Compound & Space group & Method & Result \\
\hline
Y3NiIr & C2/m, No. 12 & DFT-r2SCAN & average QTAIM charge of Y 1.35 e; average QTAIM charge of Ni -1.46 e; average QTAIM charge of Ir -2.59 e \\
CeAmPo6 & Amm2 & r2SCAN+rVV10 & average QTAIM charge of Ce 1.56 e; average QTAIM charge of Am 1.34 e; average QTAIM charge of Po -0.48 e \\
SrMgVF6 & P-31c & r2SCAN+U & average QTAIM charge of Sr 1.75 e; average QTAIM charge of Mg 1.79 e; average QTAIM charge of V 1.61 e; average QTAIM charge of F -0.86 e \\
ScPTe & Pmmn & r2SCAN+rVV10 & average QTAIM charge of Sc 1.63 e; average QTAIM charge of P -0.70 e; average QTAIM charge of Te -0.93 e \\
IrPdZnSn & I-4m2 & DFT-r2SCAN & average QTAIM charge of Ir -1.00 e; average QTAIM charge of Pd -0.41 e; average QTAIM charge of Zn 0.56 e; average QTAIM charge of Sn 0.85 e \\
C6H14N2O9 & C2/c, No. 15 & r2SCAN+rVV10 & average QTAIM charge of C 1.26 e; average QTAIM charge of H 0.43 e; average QTAIM charge of O -1.25 e; average QTAIM charge of N -1.18 e \\
Mg3Au2 & P-3m1, No. 164 & DFT-r2SCAN & average QTAIM charge of Mg 1.55 e; average QTAIM charge of Au -2.33 e \\
Ba2IrAuN & P4/mmm, No. 123 & r2SCAN+rVV10 & average QTAIM charge of Ba 1.29 e; average QTAIM charge of Ir -0.29 e; average QTAIM charge of Au -1.01 e; average QTAIM charge of N -1.29 e \\
MgRh4Sn3 & I4/mmm & DFT-r2SCAN & average QTAIM charge of Mg 1.62 e; average QTAIM charge of Rh -0.86 e; average QTAIM charge of Sn 0.61 e \\
orthorhombic Er5Si4 & - & DFT-r2SCAN & average QTAIM charge of Er 1.43 e; average QTAIM charge of Si -1.79 e \\
C6H7BrO4 & P21, No. 4 & r2SCAN+rVV10 & average QTAIM charge of C 0.72 e; average QTAIM charge of H 0.07 e; average QTAIM charge of O -1.17 e; average QTAIM charge of Br -0.14 e \\
Mg3Zr2NbN6 & C2/m, No. 12 & DFT-r2SCAN & average QTAIM charge of Mg 1.72 e; average QTAIM charge of Zr 2.27 e; average QTAIM charge of Nb 2.21 e; average QTAIM charge of N -1.99 e \\
SrBi3 & Pm-3m, No. 221 & r2SCAN+rVV10 & average QTAIM charge of Sr 1.34 e; average QTAIM charge of Bi -0.45 e \\
RhIrIn2 & Pmmm, No. 47 & DFT-r2SCAN & average QTAIM charge of Rh -0.65 e; average QTAIM charge of Ir -0.95 e; average QTAIM charge of In 0.80 e \\
Ti4Zn2N & Fd-3m & DFT-r2SCAN & average QTAIM charge of Ti 1.12 e; average QTAIM charge of Zn -1.30 e; average QTAIM charge of N -1.87 e \\
silver hexafluorotantalate (AgTaF6) & P-31c, No. 163 & DFT-r2SCAN & average QTAIM charge of Ag 0.87 e; average QTAIM charge of Ta 3.29 e; average QTAIM charge of F -0.69 e \\
Zr6NiSb2 & P-62m, No. 189 & DFT-r2SCAN & average QTAIM charge of Zr 0.98 e; average QTAIM charge of Ni -2.17 e; average QTAIM charge of Sb -1.85 e \\
LiCuCdF6 & P-31c, No. 163 & DFT-r2SCAN & average QTAIM charge of Li 0.92 e; average QTAIM charge of Cu 1.76 e; average QTAIM charge of Cd 1.57 e; average QTAIM charge of F -0.71 e \\
Ca3Pt4Ga7 & C2/m, No. 12 & DFT-r2SCAN & average QTAIM charge of Ca 1.41 e; average QTAIM charge of Pt -1.46 e; average QTAIM charge of Ga 0.23 e \\
Mg2NiSn & P63/mmc, No. 194 & DFT-r2SCAN & average QTAIM charge of Mg 1.49 e; average QTAIM charge of Ni -2.02 e; average QTAIM charge of Sn -0.97 e \\
Hf6MnFe5 & Immm & DFT-r2SCAN & average QTAIM charge of Hf 1.31 e; average QTAIM charge of Mn -1.09 e; average QTAIM charge of Fe -1.35 e \\
TaCo3 & R-3m & DFT-r2SCAN & average QTAIM charge of Ta 1.28 e; average QTAIM charge of Co -0.43 e \\
TbAgSn & P63mc, No. 186 & DFT-r2SCAN & average QTAIM charge of Tb 1.54 e; average QTAIM charge of Ag -0.76 e; average QTAIM charge of Sn -0.78 e \\
SrMg2Cu2Ge2 & R-3m, No. 166 & DFT-r2SCAN & average QTAIM charge of Sr 1.39 e; average QTAIM charge of Mg 1.55 e; average QTAIM charge of Cu -0.58 e; average QTAIM charge of Ge -1.66 e \\
RuAsTe & P21/c & DFT-r2SCAN & average QTAIM charge of Ru 0.00 e; average QTAIM charge of As -0.03 e; average QTAIM charge of Te 0.04 e \\
Mg3Ir5Si2 & P4/mbm, No. 127 & DFT-r2SCAN & average QTAIM charge of Mg 1.65 e; average QTAIM charge of Ir -1.65 e; average QTAIM charge of Si 1.66 e \\
CsSmMnSe3 & Cmcm & r2SCAN+rVV10 & average QTAIM charge of Cs 0.81 e; average QTAIM charge of Sm 1.86 e; average QTAIM charge of Mn 1.03 e; average QTAIM charge of Se -1.23 e \\
NiRhZn6 & Fmmm, No. 69 & DFT-r2SCAN & average QTAIM charge of Ni -0.20 e; average QTAIM charge of Rh -0.71 e; average QTAIM charge of Zn 0.15 e \\
SAt2O6 & C2/c, No. 15 & r2SCAN+rVV10 & average QTAIM charge of S 4.04 e; average QTAIM charge of At 1.76 e; average QTAIM charge of O -1.26 e \\
FeNi2Cu & P4/mmm, No. 123 & DFT-r2SCAN & average QTAIM charge of Fe 0.37 e; average QTAIM charge of Ni -0.19 e; average QTAIM charge of Cu 0.01 e \\
Ni3In4 & C2/m & DFT-r2SCAN & average QTAIM charge of Ni -0.44 e; average QTAIM charge of In 0.33 e \\
C12H20N2O5 & P-1, No. 2 & r2SCAN+rVV10 & average QTAIM charge of C 0.39 e; average QTAIM charge of H 0.20 e; average QTAIM charge of O -1.22 e; average QTAIM charge of N -1.30 e \\